Computed values

Task: estimate the r2SCAN meta-GGA result for W$_4$C$_2$SiGe (P-6m2).
Answer: cell volume V 104.6 Å³ and number of atoms in the cell 8

Q: What does MACE-MPA-0 (machine-learned potential) give for NaSbN2 (R-3m)?
A: The cell volume V (hexagonal axes, 12 atoms) is 155.0 Å³.